Computed values

1. Rb2PmUTe4 [P2/m, #10]: r2SCAN+rVV10 Nv at 300 K 1.6e+20 cm⁻³, energy offset ΔE to the next same-spin valence band 0.04 eV, separation of the valence-band edges of the two spin channels 1.40 eV
2. MgZn2O3 [P63mc, #186], temperature: 300, grain: 20: r2SCAN lattice thermal conductivity κL in the c direction at 300 K from the phonon BTE with the r2SCAN functional 25.69 W m-1 K-1
3. Ni3Pt2Ag [Cm, #8], keeping the Ru3Pt2Ag lattice: PBEsol mean density of states in a window of roughly ±0.2 eV centred on EF 1.597 states/eV per atom, near-EF spin polarization -70.86 %, largest single-site spin moment (m_max) 0.771 μ_B
4. GaZrCN [R3m]: OFR2 (remark: doubtful) hole eff. mass (directional harmonic avg.) 0.299 m_e
5. CaY2Al9 [R-3m, #166]: r2SCAN lattice constant a 5.601 Å, lattice parameter c 26.23 Å
6. CsYSn2Cl8 [P-1]: r2SCAN+rVV10 Cl 3p PDOS per atom integrated over occupied states 5.5, VBM-referenced center of mass of the occupied Cl 3p partial DOS -2.15 eV
7. Pt3Se4 [R-3m, #166]: Boltzmann equation in r2SCAN+D4 r2SCAN BTE coherent share of κ_lat at 300 K 1.00 %, average frequency-normalised phonon broadening at 300 K from r2SCAN including dispersion interactions 0.4 %
8. Ga4GeS7 [Pc, #7]: r2SCAN (remark: signs depend on the cell's orientation) piezoelectric charge coefficient d11 0.3 pC/N, piezoelectric charge coefficient d12 0.4 pC/N, piezoelectric charge coefficient d13 0.6 pC/N, piezoelectric charge coefficient d15 6.6 pC/N, piezoelectric charge coefficient d24 -1.0 pC/N, piezoelectric charge coefficient d26 0.5 pC/N
9. Sc4C3 [I-43d, #220], interstitial C: r2SCAN with HSE06 band edges (remark: further charges may be stable) (0/-1) CTL above the VBM 0.00 eV, (0/-1) CTL below the CBM 1.01 eV, (-1/-2) CTL above the VBM 0.15 eV, (-1/-2) CTL below the CBM 0.86 eV
10. K4BaF6 [R-3c, #167]: r2SCAN E_form -3.1 eV atom⁻¹
11. vanadium fluorophosphate (V(PO4)F) [C2/c, #15], T/K = 300: r2SCAN+U κ-weighted median phonon group velocity for transport along the most conductive direction 3.4 km s⁻¹, median lifetime of the phonons responsible for heat conduction along the easiest heat-flow direction 7.6 ps
12. LaYGa6 [P4/mmm, #123]: r2SCAN E_form -0.5 eV atom⁻¹